{"compound": "CsRb2Cu3As2", "space_group": "R-3m", "method": "r2SCAN+rVV10", "C11 [GPa]": 42.3, "C12 [GPa]": 14.8, "C13 [GPa]": 20.7, "C33 [GPa]": 47.1, "C44 [GPa]": 16.7, "C14 [GPa]": -8.0}
{"compound": "ZnPt3SrB", "space_group": "P6/mmm", "method": "DFT-r2SCAN", "C11 [GPa]": 255, "C12 [GPa]": 107, "C13 [GPa]": 84.7, "C33 [GPa]": 296, "C44 [GPa]": 49.7}
{"compound": "Ge3MoF9", "space_group": "Cc", "method": "r2SCAN+U", "C44 [GPa]": 6.6, "C55 [GPa]": 10.0, "C66 [GPa]": 4.3, "C15 [GPa]": -9.1, "C25 [GPa]": -0.1, "C35 [GPa]": 2.2}
{"compound": "ScAgCaF6", "space_group": "P42nm", "method": "DFT-r2SCAN", "C11 [GPa]": 71.6, "C12 [GPa]": 60.7, "C13 [GPa]": 57.9, "C33 [GPa]": 119, "C44 [GPa]": 10.7, "C66 [GPa]": 54.7}
{"compound": "C4H8CdCl2N8", "space_group": "P21/c", "method": "r2SCAN+rVV10", "C44 [GPa]": 15.6, "C55 [GPa]": 14.1, "C66 [GPa]": 6.7, "C15 [GPa]": -6.0, "C25 [GPa]": -3.3, "C35 [GPa]": -18.6}
{"compound": "Sc4C3", "space_group": "I-43d", "method": "DFT-r2SCAN", "C11 [GPa]": 223, "C12 [GPa]": 66.5, "C44 [GPa]": 65.5}
{"compound": "Pd2MoTi3", "space_group": "Cmmm", "method": "DFT-r2SCAN", "C44 [GPa]": 60.5, "C55 [GPa]": 58.5, "C66 [GPa]": 70.9}
{"compound": "MoO3", "space_group": "Pc", "method": "DFT-r2SCAN", "C46 [GPa]": -6.1}
{"compound": "CuMgSe2O6", "space_group": "C2/m", "method": "DFT-r2SCAN", "C44 [GPa]": 38.9, "C55 [GPa]": 26.5, "C66 [GPa]": 22.4, "C15 [GPa]": 6.8, "C25 [GPa]": 8.4, "C35 [GPa]": 16.2}
{"compound": "ordered BaMg0.5Zn1.5", "space_group": "Cmcm", "method": "DFT-r2SCAN", "C44 [GPa]": 10.6, "C55 [GPa]": 15.1, "C66 [GPa]": 11.5}
{"compound": "AgPtBa2", "space_group": "P21/m", "method": "DFT-r2SCAN", "C44 [GPa]": 18.0, "C55 [GPa]": 14.0, "C66 [GPa]": 19.3, "C15 [GPa]": -0.8, "C25 [GPa]": -1.3, "C35 [GPa]": -1.5}
{"compound": "ZrGeSi", "space_group": "Cmcm", "method": "DFT-r2SCAN", "C11 [GPa]": 226, "C12 [GPa]": 69.9, "C13 [GPa]": 88.7, "C22 [GPa]": 196, "C23 [GPa]": 61.8, "C33 [GPa]": 265}
{"compound": "Ag2PO3F", "space_group": "C2/c", "method": "DFT-r2SCAN", "C11 [GPa]": 84.9, "C12 [GPa]": 61.4, "C13 [GPa]": 46.9, "C22 [GPa]": 75.1, "C23 [GPa]": 41.3, "C33 [GPa]": 61.7}
{"compound": "C6H6CaCl2N2O", "space_group": "Pc", "method": "r2SCAN+rVV10 and r2SCAN", "C11 [GPa]": 26.3, "C12 [GPa]": 10.1, "C13 [GPa]": 6.9, "C22 [GPa]": 34.0, "C23 [GPa]": 15.2, "C33 [GPa]": 21.9}
{"compound": "AlSr2Si2", "space_group": "C2/m", "method": "DFT-r2SCAN", "C44 [GPa]": 41.9, "C55 [GPa]": 33.8, "C66 [GPa]": 33.0, "C15 [GPa]": -5.5, "C25 [GPa]": -1.8, "C35 [GPa]": -21.7}
{"compound": "Al3W", "space_group": "C2/m", "method": "DFT-r2SCAN", "C46 [GPa]": -14.7}
{"compound": "BaPdP2O7", "space_group": "Pnma", "method": "DFT-r2SCAN", "C44 [GPa]": 20.1, "C55 [GPa]": 35.6, "C66 [GPa]": 17.7}
{"compound": "ScYBa2O5", "space_group": "Cmc21", "method": "DFT-r2SCAN", "C11 [GPa]": 169, "C12 [GPa]": 69.6, "C13 [GPa]": 34.3, "C22 [GPa]": 209, "C23 [GPa]": 81.6, "C33 [GPa]": 64.0}
{"compound": "GeS2", "space_group": "Ibam", "method": "r2SCAN+rVV10", "C44 [GPa]": 4.8, "C55 [GPa]": 0.2, "C66 [GPa]": 11.1}
{"compound": "Ru4Rh4Pt", "space_group": "I4/mmm", "method": "DFT-r2SCAN", "C11 [GPa]": 549, "C12 [GPa]": 146, "C13 [GPa]": 207, "C33 [GPa]": 494, "C44 [GPa]": 224, "C66 [GPa]": 144}
{"compound": "Mn4ZnS8", "space_group": "F-43m", "method": "DFT-r2SCAN", "C11 [GPa]": 86.3, "C12 [GPa]": 52.3, "C44 [GPa]": 39.8}
{"compound": "Si2Se", "space_group": "Cmcm", "method": "r2SCAN+rVV10", "C44 [GPa]": 29.2, "C55 [GPa]": 23.5, "C66 [GPa]": 12.4}
{"compound": "Ga2Ni4LaCa2", "space_group": "C2/m", "method": "DFT-r2SCAN", "C44 [GPa]": 46.2, "C55 [GPa]": 19.5, "C66 [GPa]": 24.3, "C15 [GPa]": -5.1, "C25 [GPa]": -4.3, "C35 [GPa]": 8.5}
{"compound": "Ga2Fe3Mn3", "space_group": "Pmmm", "method": "DFT-r2SCAN", "C44 [GPa]": 89.7, "C55 [GPa]": 93.9, "C66 [GPa]": 142}